Formula; Symmetry; Functional; Result
InRhY; P6̄2m; r2SCAN; "conventional cell volume 190.4 Å³; number of atoms in the cell 9"
SbPbS₂; P6₃/mmc; PBEsol; conventional cell volume (8 atoms) 210.8 Å³
CuO; P6₃mc; PBE; "conventional cell volume 46.90 Å³; number of atoms in the cell 4"
InGa2Al3P6; Cm; PBEsol; "conventional cell volume 505.8 Å³; number of atoms in the cell 24"
Ag3Cu3AlSn; Pm; PBE; conventional cell volume (8 atoms) 128.6 Å³
TiZrHfN₃; I4mm; PBEsol; "conventional cell volume 131.4 Å³; number of formula units Z 2; volume per atom 10.95 Å³"
fcc Ca; Fm-3m; vdW-DF3-opt2; "conventional cell volume 161.0 Å³; number of atoms in the cell 4"
Sc3CoIn3Ge2; P-62m; PET-OMat-S (machine-learned potential); "conventional cell volume 176.6 Å³; number of formula units Z 1"
Ca₂BaSi₂; P2₁/m; r2SCAN; conventional cell volume (Z = 2) 301.5 Å³
Al₃In₂AsP₄; R3m; HSE06; "conventional cell volume (hexagonal axes, 30 atoms) 688.8 Å³; volume per atom 22.96 Å³"
ZnYSi; P6₃/mmc; r2SCAN; conventional cell volume (6 atoms) 117.2 Å³
Al4SnSiTe2; I-4; r²SCAN-L; "conventional cell volume 450.5 Å³; number of formula units Z 2"
BiK₂Cs; Immm; PET-MAD-S 1.6 (machine-learned potential); "conventional cell volume 332.5 Å³; number of formula units Z 2; volume per atom 41.57 Å³"
Zr₅HfN₈; I4̄; PBEsol; "conventional cell volume 433.9 Å³; number of formula units Z 2; volume per atom 15.50 Å³"
AlMg₂AgTe₄; I4̄2m; HSE06; conventional cell volume (Z = 2) 516.6 Å³
Hg₃CdSSe₂Te; Cm; r2SCAN; "conventional cell volume 477.5 Å³; number of formula units Z 2"